Simulation summary

Na3Sr2PaSe6 (space group C2/m) by r2SCAN+rVV10 → calculated min. direct gap (incl. SOC) 1.78 eV
HfGeO4 (hafnium germanate) (space group I4_1/amd) by r2SCAN → calculated min. direct gap (incl. SOC) 5.06 eV
Ba2In3PaTe6 (space group C2/m) by r2SCAN+rVV10 → calculated min. direct gap (incl. SOC) 0.60 eV
KPbSCl (space group R3m) by r2SCAN+rVV10 → calculated min. direct gap (incl. SOC) 2.36 eV